Simulation summary

V3MnLi2O8 (No. 159)
functional: PBE+U
cell volume (28 atoms): 301.0 Å³
volume per atom: 10.75 Å³

ZrInTe2 (No. 160)
functional: r2SCAN+rVV10
cell volume (hexagonal axes): 349.8 Å³
number of formula units Z: 3